{"compound": "ThNi2", "space_group": "P6/mmm", "method": "DFT-r2SCAN", "unit cell volume [Å³]": 54.33, "number of atoms in the cell": 3}
{"compound": "monoclinic Ta2NbCN2", "space_group": "Cm", "method": "DFT-PBEsol", "unit cell volume (24 atoms) [Å³]": 259.9}
{"compound": "cubic Ba26MgO27", "space_group": "Fm-3m", "method": "r²SCAN0", "unit cell volume [Å³]": 4447, "number of formula units Z": 4}
{"compound": "Ga2SbAs", "space_group": "Cm", "method": "DFT-PBEsol", "unit cell volume [Å³]": 618.0, "number of formula units Z": 6}
{"compound": "L11 NiCu", "space_group": "R-3m", "method": "PET-OMat-S (machine-learned potential)", "unit cell volume (hexagonal axes, Z = 3) [Å³]": 66.99}
{"compound": "trigonal BaPtTeS6", "space_group": "P-31m", "method": "DFT-r2SCAN", "unit cell volume (Z = 2) [Å³]": 482.5}
{"compound": "tetragonal Mo4Zr", "space_group": "I4/m", "method": "SG4", "unit cell volume (10 atoms) [Å³]": 163.2}
{"compound": "tetragonal MoPt5Cu4", "space_group": "P4/mmm", "method": "DFT-HSE06", "unit cell volume [Å³]": 138.6, "number of formula units Z": 1}
{"compound": "triclinic C12H16N2O5", "space_group": "P-1", "method": "r²SCAN+rVV10", "unit cell volume (Z = 2) [Å³]": 595.7}
{"compound": "monoclinic CuTa3O8", "space_group": "P21/c", "method": "DFT-r2SCAN", "unit cell volume [Å³]": 578.4, "number of formula units Z": 4}
{"compound": "rhombohedral Ba3As2O8", "space_group": "R-3m", "method": "DFT-PBEsol", "unit cell volume (hexagonal axes) [Å³]": 605.9, "number of formula units Z": 3}
{"compound": "tetragonal Si4CGe3", "space_group": "P-4m2", "method": "r²SCAN+rVV10+SOC", "unit cell volume (8 atoms) [Å³]": 143.9}
{"compound": "monoclinic Cs6ZnFeO5", "space_group": "Cm", "method": "r²SCAN+U+rVV10", "unit cell volume [Å³]": 651.3, "number of formula units Z": 2}
{"compound": "tetragonal Rb2IF", "space_group": "P4/mmm", "method": "DFT (LDA)", "unit cell volume [Å³]": 146.9, "number of atoms in the cell": 4}
{"compound": "orthorhombic LaCo2P", "space_group": "Cmmm", "method": "DFT-PBEsol", "unit cell volume [Å³]": 248.6, "number of formula units Z": 4}
{"compound": "orthorhombic V6MoFe", "space_group": "Cmmm", "method": "SCAN+rVV10", "unit cell volume [Å³]": 205.4, "number of formula units Z": 2}
{"compound": "cubic CsK2GaCl6", "space_group": "Fm-3m", "method": "PET-OMat-S (machine-learned potential)", "unit cell volume [Å³]": 1407, "number of formula units Z": 4, "volume per atom [Å³]": 35.17}
{"compound": "tetragonal Ti2FeIr2AuAl2", "space_group": "P-4m2", "method": "DFT-r2SCAN", "unit cell volume (Z = 1) [Å³]": 115.4}
{"compound": "Ba3(BO3)P", "space_group": "P63/mmc", "method": "DFT-r2SCAN", "unit cell volume (Z = 2) [Å³]": 358.7}
{"compound": "orthorhombic V3Ni9Cu2", "space_group": "Cmmm", "method": "DFT-r2SCAN", "unit cell volume (28 atoms) [Å³]": 306.6, "volume per atom [Å³]": 10.95}
{"compound": "monoclinic Ag2F5", "space_group": "C2/c", "method": "DFT-PBEsol", "unit cell volume [Å³]": 411.6, "number of atoms in the cell": 28}
{"compound": "monoclinic Hf3NiGe3", "space_group": "C2/m", "method": "DFT-r2SCAN", "unit cell volume [Å³]": 471.8, "number of formula units Z": 4}
{"compound": "monoclinic YBi2PuO8", "space_group": "C2/m", "method": "DFT-r2SCAN", "unit cell volume (Z = 2) [Å³]": 390.0}
{"compound": "monoclinic Ge13Si3", "space_group": "Cm", "method": "GFN1-xTB (tight binding)", "unit cell volume (32 atoms) [Å³]": 764.4, "volume per atom [Å³]": 23.89}